DFT results

## Fr2Cu2TiS4 (P42/mcm)
r2SCAN+rVV10 results
energy above the ground-state hull: 0.0 meV atom⁻¹
ρ$_{calc}$: 5.54 g/cm3
heat of formation with spin-orbit effects included: -1.232 eV atom⁻¹